DFT results

formula; space group; functional; result
LaBiO2Se; Cmcm; r2SCAN+rVV10; "lowest zone-center optical phonon frequency 77 cm-1; highest Γ-point phonon frequency including LO–TO splitting 544 cm-1; average frequency of the IR-active modes 109 cm-1"
SnB2O3F2; P3; r2SCAN+rVV10; "lowest zone-center optical phonon frequency 83 cm-1; highest Γ-point phonon frequency including LO–TO splitting 1213 cm-1; smallest principal static dielectric constant 9.13"